Computed values

With DFT-r2SCAN, we obtain for orthorhombic titanium niobium silicide (TiNbSi) [Pnma, #62] an imaginary dielectric function ε2 (interband only) at 0.5 eV of 66, an imaginary dielectric function ε2 (interband only) at 0.75 eV of 55, an imaginary dielectric function ε2 (interband only) at 1 eV of 36, an imaginary dielectric function ε2 (interband only) at 1.25 eV of 32, an imaginary dielectric function ε2 (interband only) at 1.5 eV of 29 and an imaginary dielectric function ε2 (interband only) at 2 eV of 23.
Calculations on CuAuF5 [C2/c] with r2SCAN+U+rVV10 yield a copper electric field gradient (Vzz) of -20.0 ×10²¹ V/m², an EFG asymmetry parameter η at the Cu site of 0.32, a magnitude of e²qQ/h at the Cu site of 106 MHz and a highest ν_NQR(Cu) of 54.0 MHz.
With DFT-HSE06, we obtain for a Br dopant on an O site (Br_{O}) in Sc2O3 glass (remark: this method missed its lab check; a learned potential made the glass; only 2 of 5 sites gave a value) a σ[ε_vert(-1→0) − E_VBM] over sites of 0.11 eV.
With SOGGA, we obtain for cubic copper nickel phosphide (CuNiP) [F-43m, #216] a frequency of the lowest Γ-point optical mode (negative values denote imaginary frequencies) of 204.4 cm^-1.
Calculations on monoclinic La-Rh-Cu compound La2RhCu2 [C2/m, #12] with DFT-r2SCAN yield an imaginary dielectric function ε2 (interband only) at 3 eV of 14 and an imaginary dielectric function ε2 (interband only) at 5 eV of 5.9.
With r2SCAN+D4, we obtain for ZnIn3AsS4 [P1] a static relative permittivity of 10.
With r2SCAN+rVV10, we obtain for monoclinic scandium telluride (ScTe2) [C2/m, #12] an elastic stiffness constant C44 of 33.8 GPa, an elastic stiffness constant C55 of 31.3 GPa, an elastic stiffness constant C66 of 16.8 GPa, an elastic stiffness constant C15 of -1.9 GPa, an elastic stiffness constant C25 of 5.6 GPa and an elastic stiffness constant C35 of 8.1 GPa.
Calculations on trigonal magnesium platinum plutonium oxide (MgPtPuO6) [P-31c, #163] with r2SCAN shifted to the HSE06 gap yield an ordinary refractive index at 589 nm of 2.94 and a refractive index nc at 589 nm of 2.31.
Calculations on tetragonal Ta2O3Cl3 [P4/mmm, #123] (gap: G0W0, wavelength: 589, thickness: 500) with r2SCAN with independent particles and G0W0's gap, at 589 nm yield a real part of the refractive index at 589 nm (provided the direct gap exceeds the photon energy) of 1.78 and an optical birefringence at λ = 589 nm (provided ħω is below the direct bandgap) of 0.022.
Calculations on triclinic Gd(NH3)Br3 [P-1, #2] with r2SCAN+rVV10 yield a ΔE_hull of 11 meV/atom, a cohesive energy Ec of 3.86 eV per atom and a ρ_calc of 4.06 g/cm^3.
With r2SCAN+rVV10, we obtain for monoclinic tantalum niobium telluride (TaNb2Te6) [C2/m, #12] a total DOS at the Fermi energy calculated with SOC of 0.34 per eV per atom.
With DFT-r2SCAN, we obtain for monoclinic scandium copper silicide (Sc2CuSi) [P2_1/m, #11] a dNN(Cu–Si) of 2.45 Å and a dNN(Sc–Cu) of 2.74 Å.
With DFT-r2SCAN, we obtain for hexagonal ordered Sc1.5Al0.5N [P6_3/mmc, #194] an average on-site harmonic force constant for scandium of 209 N/m, an average on-site harmonic force constant for aluminum of 62 N/m and an average on-site harmonic force constant for nitrogen of 189 N/m.
With DFT-r2SCAN, we obtain for the (111) surface of HfMo2 [Fd-3m] (ending in half a plane of Hf over 3 Mo) an electron work function of 3.8 eV.
With r2SCAN + SOC, we obtain for cubic lithium iron oxide (LiFe5O8) [P4_332, #212] a spin magnetisation of 0.40 T. Measurements on LiFe5O8 (P4332) find a saturation magnetisation of 0.39 T (saturation).
With r2SCAN+rVV10 with HSE06 band edges, we obtain for Li at an interstitial site (Li_{i}) in β-PbO (in the growth regime where the defect forms most readily) a formation energy at the VBM for charge state +1 of -0.55 eV.